First-principles data

We ran r²SCAN on monoclinic Na2RuNbO6 [P21/c, no. 14] and found that its largest sphere-integrated spin magnetisation is 1.43 μB, its average spin splitting in the highest 1 eV of occupied states is 0.014 eV, its average spin splitting in the lowest 1 eV of unoccupied states is 0.007 eV and its total energy of the lowest non-AM ordering minus that of the lowest AM ordering is -4.2 meV per magnetic atom.